Simulation summary

crystal & symmetry & functional & result \\
\hline
thallium manganese chloride (Tl2MnCl5) & #8 & r2SCAN+U+rVV10 & magnetic ordering (Curie) temperature 51 K; mean-field transition temperature TMF 66 K; Curie–Weiss temperature 66 K; magnon bandwidth 17 meV; quadratic spin-wave dispersion coefficient 63 meV Å²; micromagnetic exchange stiffness 0.44 pJ/m \\
BaCu(SeO3)2 & Pmn21 & r2SCAN+U & magnetic ordering (Curie) temperature 5.8 K; mean-field transition temperature TMF 14 K; Curie–Weiss temperature 14 K; magnon bandwidth 14 meV; quadratic spin-wave dispersion coefficient 17 meV Å²; micromagnetic exchange stiffness 0.04 pJ/m \\
RhPd4Pt3 & Pmm2 & r2SCAN meta-GGA & magnetic ordering (Curie) temperature 447 K; mean-field transition temperature TMF 748 K; Curie–Weiss temperature 634 K; magnon bandwidth 956 meV \\
scandium cobalt carbide (ScCo3C) & #221 & r2SCAN meta-GGA & magnetic ordering (Curie) temperature 434 K; mean-field transition temperature TMF 535 K; Curie–Weiss temperature 535 K; magnon bandwidth 386 meV \\
radium silver fluoride (Ra2AgF6) & #64 & r2SCAN meta-GGA & magnetic ordering (Curie) temperature 18 K; mean-field transition temperature TMF 57 K; Curie–Weiss temperature 57 K; magnon bandwidth 65 meV \\
InAlRuO6 & P-31c & r2SCAN meta-GGA & magnetic ordering (Curie) temperature 240 K; mean-field transition temperature TMF 320 K; Curie–Weiss temperature 320 K; magnon bandwidth 118 meV \\
Ti5AgSn3 & P63/mcm & r2SCAN meta-GGA & magnetic ordering (Curie) temperature 79 K; mean-field transition temperature TMF 173 K; Curie–Weiss temperature 173 K; magnon bandwidth 208 meV \\
Pd6PtAg & P4/mmm & r2SCAN meta-GGA & magnetic ordering (Curie) temperature 296 K; mean-field transition temperature TMF 380 K; Curie–Weiss temperature 377 K; magnon bandwidth 781 meV \\
V3OF11 & P21 & r2SCAN+U+rVV10 & magnetic ordering (Curie) temperature 13 K; mean-field transition temperature TMF 30 K; Curie–Weiss temperature -29 K; magnon bandwidth 16 meV \\
VP2O7 & #2 & r2SCAN+U & magnetic ordering (Curie) temperature 12 K; mean-field transition temperature TMF 19 K; Curie–Weiss temperature 19 K; magnon bandwidth 15 meV; quadratic spin-wave dispersion coefficient 33 meV Å²; micromagnetic exchange stiffness 0.10 pJ/m \\
mercury chromium molybdenum fluoride (HgCrMoF6) & #163 & r2SCAN+U & magnetic ordering (Curie) temperature 25 K; mean-field transition temperature TMF 67 K; Curie–Weiss temperature 67 K; magnon bandwidth 23 meV \\
barium actinium molybdenum oxide (Ba2AcMoO6) & #14 & r2SCAN+U & magnetic ordering (Curie) temperature 5.6 K; mean-field transition temperature TMF 9.8 K; Curie–Weiss temperature 9.8 K; magnon bandwidth 17 meV \\
strontium chromium ruthenium oxide (Sr8Cr3RuO16) & #97 & r2SCAN meta-GGA & magnetic ordering (Curie) temperature 337 K; mean-field transition temperature TMF 787 K; Curie–Weiss temperature -543 K; magnon bandwidth 166 meV \\